First-principles data

rock-salt scandium mononitride [Fm-3m]; MACE-MPA-0 (machine-learned potential); cell volume V 92.12 Å³; number of formula units Z 4; volume per atom 11.52 Å³
Cu2ZnGeSe4 (CZGSe) [Fmm2]; GGA-PBEsol; cell volume V 687.0 Å³; number of formula units Z 4
Hf2 O6 Ti1 [Immm]; GGA-PBE; cell volume V 187.5 Å³; number of atoms in the cell 18
Y4Ni3HfO14 [R-3m]; r2SCAN+U; cell volume V (hexagonal axes, 66 atoms) 743.8 Å³; volume per atom 11.27 Å³
Cd1 Mg4 S3 Se2 [R3m]; GGA-PBEsol; cell volume V (hexagonal axes) 731.5 Å³; number of atoms in the cell 30
Rb1 Sb3 Zn4 [R-3m]; GGA-PBE; cell volume V (hexagonal axes) 679.4 Å³; number of formula units Z 3; volume per atom 28.31 Å³
Sb2S3 [R-3m]; HSE06+D3; cell volume V (hexagonal axes) 345.0 Å³; number of formula units Z 3
Zn3BeS4 [I-42m]; r²SCAN; cell volume V (16 atoms) 290.4 Å³; volume per atom 18.15 Å³
In2 S4 Sn1 [Cmcm]; r²SCAN; cell volume V 623.7 Å³; number of formula units Z 4; volume per atom 22.28 Å³
C2 Cr1 Ti1 [R-3m]; r²SCAN; cell volume V (hexagonal axes, 12 atoms) 113.2 Å³
Cd1 Ni1 Zr1 [Cmcm]; r²SCAN; cell volume V (Z = 4) 214.8 Å³
ScInN2 [C2/m]; GGA-PBE; cell volume V 295.7 Å³; number of formula units Z 6
pyrite-type cobalt phosphosulfide; r²SCAN; cell volume V 157.9 Å³; number of atoms in the cell 12; volume per atom 13.16 Å³
P (phosphorus) [P6_3/mmc]; r²SCAN; cell volume V 106.4 Å³; number of atoms in the cell 4
Cs2RuBr6 [Fm-3m]; r2SCAN+rVV10; cell volume V 1182 Å³; number of atoms in the cell 36
TlSbPo2 [R-3m]; r2SCAN+rVV10; cell volume V (hexagonal axes) 422.4 Å³; number of atoms in the cell 12